{"compound": "Cr4GaTe4Se4", "space_group": "F-43m", "method": "PBEsol+DMFT", "electronic heat capacity coefficient γ [mJ/(mol K²)]": 90.74}
{"compound": "amorphous W51B36Zr13", "method": "r2SCAN", "remark": "a learned potential made the glass", "vibrational entropy at 300 K [k_B per atom]": 3.13, "zero-point energy [meV/atom]": 54.6}
{"compound": "Sc2Pd3Cu2", "space_group": "C2/m", "method": "r2SCAN", "energy above hull [meV/atom]": 72, "cohesive energy [eV/atom]": 4.63, "states at Fermi level [per eV per atom]": 0.46, "unenhanced Sommerfeld coefficient [mJ/(mol K²)]": 7.63, "density [g/cm³]": 8.25}
{"compound": "MgVO(AsO4)", "space_group": "P212121", "method": "r2SCAN", "isochoric heat capacity (50 K) [J/(mol K)]": 20.8, "isochoric heat capacity (100 K) [J/(mol K)]": 55.2, "isochoric heat capacity (200 K) [J/(mol K)]": 111.2, "isochoric heat capacity (298 K) [J/(mol K)]": 143.2, "isochoric heat capacity (600 K) [J/(mol K)]": 180.8, "isochoric heat capacity (1000 K) [J/(mol K)]": 192.0}
{"compound": "YMn2Ga2C", "space_group": "P4/mmm", "method": "r2SCAN", "energy above hull [meV/atom]": 8, "cohesive energy [eV/atom]": 4.40, "states at Fermi level [per eV per atom]": 0.33, "unenhanced Sommerfeld coefficient [mJ/(mol K²)]": 4.62, "density [g/cm³]": 6.44}
{"compound": "Ba3Si4P6", "space_group": "P21/m", "method": "r2SCAN", "vibrational entropy (50 K) [J/(mol K)]": 49, "vibrational entropy (100 K) [J/(mol K)]": 131, "vibrational entropy (200 K) [J/(mol K)]": 272, "vibrational entropy (298 K) [J/(mol K)]": 378, "vibrational entropy (600 K) [J/(mol K)]": 588, "vibrational entropy (1000 K) [J/(mol K)]": 750}
{"compound": "BaP10", "space_group": "Cmc21", "method": "r2SCAN", "isochoric heat capacity (50 K) [J/(mol K)]": 56, "isochoric heat capacity (100 K) [J/(mol K)]": 114, "isochoric heat capacity (200 K) [J/(mol K)]": 196, "isochoric heat capacity (298 K) [J/(mol K)]": 232, "isochoric heat capacity (600 K) [J/(mol K)]": 263, "isochoric heat capacity (1000 K) [J/(mol K)]": 270}
{"compound": "TiTaMoIr", "space_group": "F-43m", "method": "PBEsol+DMFT", "electronic heat capacity coefficient γ [mJ/(mol K²)]": 2.516}
{"compound": "AgPSe3", "space_group": "C2/m", "method": "r2SCAN+rVV10", "isochoric heat capacity (50 K) [J/(mol K)]": 54.0, "isochoric heat capacity (100 K) [J/(mol K)]": 84.0, "isochoric heat capacity (200 K) [J/(mol K)]": 107.0, "isochoric heat capacity (298 K) [J/(mol K)]": 115.5, "isochoric heat capacity (600 K) [J/(mol K)]": 122.0, "isochoric heat capacity (1000 K) [J/(mol K)]": 124.0}
{"compound": "B2 TiRu", "space_group": "Pm-3m", "method": "r2SCAN", "isochoric heat capacity (50 K) [J/(mol K)]": 5.8, "isochoric heat capacity (100 K) [J/(mol K)]": 23.8, "isochoric heat capacity (200 K) [J/(mol K)]": 40.4, "isochoric heat capacity (298 K) [J/(mol K)]": 45.2, "isochoric heat capacity (600 K) [J/(mol K)]": 48.6, "isochoric heat capacity (1000 K) [J/(mol K)]": 49.4}
{"compound": "A15 Mo3Ge", "space_group": "Pm-3n", "method": "r2SCAN", "mean linear thermal expansion coefficient at 300 K [10⁻⁶/K]": 6.393, "mean Grüneisen parameter at 300 K": 1.881, "heat capacity at constant pressure at 300 K [J/(mol K)]": 94.64, "entropy at 298.15 K [J/(mol K)]": 114.32}
{"compound": "Ir2NbSi", "space_group": "Cmcm", "method": "r2SCAN", "energy above hull [meV/atom]": 67, "cohesive energy [eV/atom]": 7.09, "states at Fermi level [per eV per atom]": 0.40, "unenhanced Sommerfeld coefficient [mJ/(mol K²)]": 3.80, "density [g/cm³]": 14.21, "formation energy with spin-orbit coupling [eV/atom]": -0.736}